First-principles data

r2SCAN+U predicts that KMoF₄ [#63] has a magnetic moment of 0.00 μB/formula unit.